Simulation summary

1. orthorhombic W2BeB (Amm2): r2SCAN meta-GGA crystallographic density Dx 14.90 g/cm3, energy relative to competing phases -52 meV per atom, cohesive energy (E_coh) 6.86 eV atom⁻¹, density of states at the Fermi level 0.37 per eV per atom
2. tetragonal yttrium oxytelluride (I4/mmm), Y vacancy defect: r2SCAN with HSE06 band edges (remark: further charges may be stable) number of unpaired electrons (q = -2) 1, number of unpaired electrons (q = -3) 0.00
3. Ruddlesden-Popper Ba2ZrS4: HSE06 hybrid DFT calculated lowest direct bandgap 1.52 eV, calculated SOC-corrected band gap 1.36 eV
4. BaPr2NiO5 (Immm): r2SCAN+U hole effective mass along the a axis 0.86 m₀, hole effective mass along the c axis 3.3 m₀, hole effective mass along [010] 17 m₀
5. tetragonal Ag2CuPS4 (I-4), Ag vacancy defect, site 2c at 0 0.5 0.25: HSE06 hybrid DFT acceptor ionization energy (0/-1) 0.13 eV, Ec − ε(0/-1) 2.21 eV
6. 2H-molybdenum(IV) sulfide (P63/mmc), substitutional Ba impurity at the Mo site: r2SCAN+rVV10 with HSE06 band edges (remark: further charges may be stable) ZPL of the conduction-band-to-defect transition (initial charge state 0) 1.11 eV, lattice relaxation energy for electron capture by the 0 charge state 0.11 eV, PL band maximum ħω_max for radiative capture of a CBM electron in charge state 0 1.00 eV
7. monoclinic Nb2Cr4Zn3C3 (C2/c): r2SCAN meta-GGA electric field gradient Vzz at Nb 1.70 ×10²¹ V/m², (Vxx − Vyy)/Vzz at the Nb site 0.64, magnitude of the Nb quadrupole coupling constant 13.2 MHz, highest NQR transition frequency for Nb 2.12 MHz
8. Hf3Si2/silicon(001) interface, with segregated Ga: r2SCAN meta-GGA interfacial energy 1.05 J m⁻²
9. monoclinic sodium tetrahydridogallate (P21/c): r2SCANh mass of H2 liberated in step 1 per unit mass of starting material 2.08 %
10. triclinic TmWO4Cl (P-1), at 600 K: r2SCAN meta-GGA median mean free path (MFP) of heat-conducting phonons 9.3 nm, median vg of heat-carrying phonons 2.2 km/s, median τph (heat carriers) 3.8 ps
11. hexagonal Zr3PtCu2Al3 (P-62m), (10-10)-oriented surface, 22.7 Å film: HSE12s average DOS within approximately ±0.2 eV of the Fermi level 0.415 states/eV per atom
12. Sr2Cu3FeO5 (Cmcm): r2SCAN+U crystallographic density Dx 4.90 g/cm3, energy relative to competing phases 200 meV per atom
13. rhombohedral chromic chloride: r2SCAN+U+rVV10 mean Cr spin moment together with the spin it induces in its surroundings 3 μB
14. Ba3Ni4Ge4 (Immm): r2SCAN meta-GGA interband imaginary permittivity ε″ at 0.5 eV 55, interband imaginary permittivity ε″ at 0.75 eV 40, interband imaginary permittivity ε″ at 1 eV 37, interband imaginary permittivity ε″ at 1.25 eV 18, interband imaginary permittivity ε″ at 1.5 eV 17, interband imaginary permittivity ε″ at 2 eV 12
15. orthorhombic Ba2Y2CuPtO8 (Pnma): r2SCAN+U mean Cu spin moment together with the spin it induces in its surroundings 1 μB
16. rhombohedral Lu8Sc7In4HfN20 (R3m): r2SCAN meta-GGA elastic shear modulus 135 GPa, Young's modulus E 331 GPa